DFT results

With r²SCAN, we obtain for HoO4PrRb2 in P2/m a me* (DOS) of 0.63 m0, an effective density of states in the conduction band at room temperature of 1.3e+19 cm⁻³ and an energy separation between the two lowest conduction bands of 0.23 eV.